First-principles data

| formula | space group | functional | depth of the other spin channel's band edge below the valence band maximum [eV] | fully spin-polarised energy range at the bottom of the conduction band [eV] |
|---|---|---|---|---|
| orthorhombic N<sub>7</sub>NpPa<sub>3</sub> | Cmcm, No. 63 | r2SCAN | 0.15 | 0.17 |
| triclinic C<sub>30</sub>H<sub>30</sub>Gd<sub>2</sub>N<sub>2</sub>O<sub>16</sub> | P-1, No. 2 | r²SCAN+rVV10 | 0.03 | 0.02 |
| trigonal KMoO<sub>8</sub>S<sub>2</sub> | P-3, No. 147 | r²SCAN+U | 1.36 | 0.18 |
| rhombohedral CoF<sub>6</sub>Np | R-3m, No. 166 | r²SCAN+U | 0.11 | 0.37 |
| monoclinic Ca<sub>2</sub>O<sub>6</sub>RhRu | P2<sub>1</sub>/c, No. 14 | r2SCAN | 0.01 | 1.10 |
| monoclinic AmK<sub>5</sub>P<sub>4</sub>Ta | Cc, No. 9 | r²SCAN+rVV10 | 1.10 | 0.07 |
| rhombohedral CaF<sub>6</sub>Pu | R-3m, No. 166 | r²SCAN+U | 2.11 | 0.98 |
| Na2Fe(SO4)2·4H2O | P21/c | r²SCAN+U | 1.24 | 0.28 |
| Y2Mn2O7 | Fd-3m | r²SCAN+U | 0.01 | 1.32 |
| Sr2VS4 | Pnn2 | r²SCAN+rVV10 | 1.48 | 0.65 |
| MnV4S8 | F-43m | r2SCAN | 0.95 | 0.10 |
| hexagonal Ca<sub>5</sub>MnO<sub>33</sub>Pb<sub>9</sub>Si<sub>9</sub> | P-6, No. 174 | r²SCAN+U | 0.84 | 0.01 |